r²SCAN+rVV10 run on Cu4NbS4Cl in P21 finished: cell volume = 379.6 Å³, number of formula units Z = 2, volume per atom = 18.98 Å³
r²SCAN run on monoclinic CdOTe2Zn2 in Cm, No. 8 finished: cell volume = 279.8 Å³, number of atoms in the cell = 12
GGA-PBEsol run on paraelectric hexagonal MnO3Y finished: cell volume = 122.9 Å³, number of atoms in the cell = 10
r²SCAN+rVV10 run on cubic inverse perovskite GeOSr3 finished: cell volume = 126.6 Å³, number of formula units Z = 1